First-principles data

Crystal	Space group	System	Method	Remark	Result
AuPtTe$_{3}$	No. 11	-	r2SCAN+rVV10	-	Fermi-level DOS including spin-orbit effects 0.34 per eV per atom
Al2CTe	I-42d	-	MACE-MPA-0 (machine-learned potential)	-	elastic constant C$_{44}$ 63.80 GPa; Voigt-Reuss-Hill Poisson ratio ν$_{VRH}$ 0.284; polycrystalline longitudinal sound velocity 5.705 km s⁻¹; isotropic aggregate V$_{S}$ 3.133 km s⁻¹; Θ$_{D}$ (elastic) 391.4 K
Ca2NiWO6	P21/c	(010) surface	r2SCAN+U	-	surface energy per unit area 1.17 J/m²
La$_{2}$MgSiO$_{6}$	No. 87	(001) biaxial strain, ε$_{∥}$ = +2.4%, ε$_{⊥}$ = 0	PBEsol	without LO-TO splitting	highest optical phonon frequency at Γ 719 cm⁻¹
Ca$_{4}$GeP$_{4}$	No. 137	O substituting for P	r2SCAN with HSE06 band edges	-	charge-state transition level (+/0) referenced to the VBM 0.59 eV; charge-state transition level (+/0) under the CBM 0.22 eV; charge-state transition level (0/−) referenced to the VBM 0.71 eV; charge-state transition level (0/−) under the CBM 0.10 eV
amorphous Ge15As10Te46Se29	-	-	r2SCAN+rVV10	a learned potential made the glass; this method failed its lab check; its conductivities tend to be low	k$_{AF}$ (T = 600 K) 0.125 W/mK
NaClO$_{4}$·2H$_{2}$O	No. 2	-	r2SCAN+rVV10	-	Na-projected mean phonon frequency 195 cm⁻¹; H-projected mean phonon frequency 1668 cm⁻¹; Cl-projected mean phonon frequency 646 cm⁻¹; O-projected mean phonon frequency 441 cm⁻¹
NiTm2As2	P6_3/mmc	-	r2SCAN	-	PDOS(E$_{F}$) of thulium 5d orbitals per eV per atom of Tm 0.31; PDOS(E$_{F}$) of nickel 3d orbitals per eV per atom of Ni 0.22; PDOS(E$_{F}$) of arsenic 4s orbitals per eV per atom of As 0.001; PDOS(E$_{F}$) of arsenic 4p orbitals per eV per atom of As 0.065
Al$_{3}$CoO$_{6}$	No. 146	-	r2SCAN+U	-	vib. free energy (50 K) 92 meV/atom; vib. free energy (100 K) 92 meV/atom; vib. free energy (200 K) 89 meV/atom; vib. free energy (298 K) 81 meV/atom; vib. free energy (600 K) 26 meV/atom; vib. free energy (1000 K) -100 meV/atom
Cu$_{3}$Dy$_{2}$CsS$_{5}$	No. 63	-	r2SCAN	-	average Bader volume per Cs atom 32.4 Å3; average Bader volume per Dy atom 15.2 Å3; average Bader volume per Cu atom 14.1 Å3; average Bader volume per S atom 25.5 Å3
WTaCa$_{2}$O$_{6}$	No. 14	-	r2SCAN+U	-	E$_{hull}$ 65 meV/atom; ρ 7.32 g cm⁻³
amorphous Hf40La36Zr24 oxynitride with 25% N	-	-	r2SCAN+rVV10	a learned potential made the glass	k$_{min}$(300 K) in the Cahill-Pohl model 0.81 W/mK; Cahill-Pohl minimum thermal conductivity at high temperature 0.88 W/mK; longitudinal elastic wave speed 4.70 km s⁻¹; transverse sound speed c$_{T}$ 2.39 km s⁻¹
NF3	R3m	-	r2SCAN	-	magnetic moment 0.00 μB per atom
junction between AlAsSb (12.5% Sb) and In$_{0.1875}$Al$_{0.75}$Ga$_{0.0625}$As$_{0.9375}$Sb$_{0.0625}$, coherently strained to (001)-oriented GaAs	-	-	HSE06 with spin–orbit coupling	-	conduction band offset E$_{c}$(In$_{0.1875}$Al$_{0.75}$Ga$_{0.0625}$As$_{0.9375}$Sb$_{0.0625}$) − E$_{c}$(AlAs$_{0.875}$Sb$_{0.125}$) 0.103 eV; valence band offset E$_{v}$(AlAs$_{0.875}$Sb$_{0.125}$) − E$_{v}$(In$_{0.1875}$Al$_{0.75}$Ga$_{0.0625}$As$_{0.9375}$Sb$_{0.0625}$) -0.0788 eV; computed band gap of AlAs$_{0.875}$Sb$_{0.125}$ 1.62 eV; computed band gap of In$_{0.1875}$Al$_{0.75}$Ga$_{0.0625}$As$_{0.9375}$Sb$_{0.0625}$ 1.65 eV
ScRh2NiB	P4/mmm	-	r2SCAN	-	volume per atom 13.0 A^3/atom
Zn$_{2}$Pt$_{4}$Ca$_{2}$Sr$_{3}$P$_{6}$	No. 164	-	r2SCAN	-	volume per atom 20.8 A^3/atom
SnGa$_{2}$Te	No. 122	-	r2SCAN and r2SCAN+rVV10	-	highest longitudinal-optic (LO) polar mode frequency 247 cm⁻¹
Ir$_{6}$TiHfSc$_{4}$	No. 12	(100)-plane biaxial strain: +0.5%	HSE06	-	density of states within about 0.4 eV of the Fermi energy 0.258 states/eV per atom; strain energy per atom 0.895 meV/atom; half-trace of the in-plane stress tensor (compression negative) 1.801 GPa
matlockite-structured BiOCl(001)/Bi(0001) interface	-	-	r2SCAN+rVV10 with HSE06 band edges	-	barrier height Φ$_{Bn}$ -0.01 eV
Al$_{7}$Cu$_{2}$Zr$_{3}$	No. 166	-	r2SCAN	-	d$_{NN}$(Cu–Al) 2.47 angstrom; nearest-neighbour Al–Al distance 2.60 angstrom; d$_{NN}$(Zr–Cu) 3.05 angstrom; d$_{NN}$(Zr–Al) 3.06 angstrom
C$_{21}$H$_{17}$NO	No. 7	-	r2SCAN+rVV10	-	volume per atom 9.3 A^3/atom
PdB2O4	I-42d	interstitial H	r2SCAN with HSE06 band edges	-	E$_{ZPL}$ (hole capture, initial charge 0) 2.00 eV; E$_{rel}$ (h⁺ capture at q = 0) 1.39 eV
potassium dioxodithiomolybdate	No. 15	-	r2SCAN+rVV10	-	avg. Bader charge (K) 0.86 e; avg. Bader charge (Mo) 2.19 e; avg. Bader charge (O) -1.03 e; avg. Bader charge (S) -0.92 e
Ni$_{2}$LiNaF$_{6}$	No. 146	-	r2SCAN+U	-	effective mass of electrons in the (001) plane 8.3 m_0; c-axis electron effective mass 5.1 m_0